formula & symmetry & case & functional & remark & result \\
\hline
GaCd$_2$AgSe$_4$ & I-42m & - & DFT-LDA & - & conduction-band effective mass 0.05 mₑ \\
MnZnO$_2$ & P3m1 & - & r²SCAN & - & shear modulus G 31 GPa; Young's modulus E 87 GPa \\
ferroelectric lithium metatantalate & R3c & Ti atom occupying a Li lattice site ($\mathrm{Ti_{Li}}$) & r2SCAN with HSE06 band edges & - & FWHM at 300 K of the luminescence from hole capture by a centre of charge +2 0.71 eV \\
HfNaCsF$_6$ & P-31c & - & r²SCAN & - & elastic constant C$_{11}$ 36.2 GPa; elastic constant C$_{12}$ 20.9 GPa; elastic constant C$_{13}$ 13.8 GPa; elastic constant C$_{33}$ 24.8 GPa; elastic constant C$_{44}$ 10.5 GPa; elastic constant C$_{15}$ 4.1 GPa \\
BaTeO3 & P21/c & - & r2SCAN+rVV10 & - & conduction-band effective mass 3.40 mₑ \\
Sn$_2$PtSr & Immm & - & r²SCAN & - & Bader partial charge averaged over Sr sites 1.38 e; Bader partial charge averaged over Pt sites -1.42 e; Bader partial charge averaged over Sn sites 0.02 e \\
Sr6YAl(BO3)6 & R-3 & - & r²SCAN & - & elongation of the Wulff shape 1.128; degree of flatness of the equilibrium particle shape 1; percentage of total facet area from the dominant form in the equilibrium morphology 45 %; weighted surface energy γ̄ (Wulff shape) 1.04 J/m2; 5 nm particle formation energy -3.046 eV atom⁻¹; equilibrium crystal shape (ECS) sphericity Ψ 0.92 \\
FeRuP4 & P2/m & - & r²SCAN & - & effective mass of conduction electrons along a direction inclined 6° to the reciprocal lattice vector a* 0.69 mₑ; effective mass of electrons along the crystallographic b axis 1.6 mₑ; electron effective mass m$_e$* at 6° from c 2.4 mₑ \\
FeTa$_2$ & I4/mmm & - & r2SCAN+SOC & - & Fe orbital moment for magnetization along the c axis 0.069 μ_B; m$_L$(Fe) with spins along the a direction 0.075 μ_B \\
Rh$_2$SrGe$_2$ & I4/mmm & - & r2SCAN+SOC & The undoped crystal's own electrons and holes change the coefficient by 10 μV/K or more up to 10²¹ per cm³ at 300 K, up to 10²¹ at 600 K and up to 10²¹ at 900 K, and the second set's often at heavier doping and lower temperature too. Those values, of which some even have their sign reversed, hang on the overlap, and on giving electrons and holes the same relaxation time & intrinsic S at T = 300 K (DOS scattering model) 3 μV K⁻¹; intrinsic S at T = 600 K (DOS scattering model) 8 μV K⁻¹; intrinsic S at T = 900 K (DOS scattering model) 12 μV K⁻¹ \\
SrCa2Cu2 & Cmc21 & - & r2SCAN+rVV10 & - & plasma frequency ω$_p$ 3.12 eV; rms electron group velocity at E$_F$ 4.19 ×10⁵ m/s; ρ·λ 22.6 ×10⁻¹⁶ Ω m²; ħω_p,min 2.86 eV; maximum Drude plasma frequency 3.28 eV; resistivity–mean free path product along the best axis 20.7 ×10⁻¹⁶ Ω m² \\
Nb$_2$TaSiC$_4$ & P3m1 & - & r²SCAN & - & volume per atom 13 Å³/atom \\
cadmium osmate (Cd$_2$Os$_2$O$_7$) & Fd-3m & - & r2SCAN and HSE06 & - & largest ω$_{LO}$ among the polar modes 770 1/cm \\
Zr$_3$Mg$_4$ & I4/mmm & - & r²SCAN & - & ρλ along the worst axis 61.5 ×10⁻¹⁶ Ω m²; spin polarization P of the electric current -1 % \\
Sc$_3$As$_2$S & P-3m1 & - & HSE12 & - & lowest optical-branch frequency at the BZ center (negative for an imaginary mode) 120.8 1/cm \\
Zn$_2$SrNa$_2$O$_4$ & C2/m & - & r²SCAN & - & electron effective mass at 21° from c* 0.32 mₑ; electron effective mass at 2° from [10−1] 0.47 mₑ; effective mass of electrons along the crystallographic b axis 0.48 mₑ \\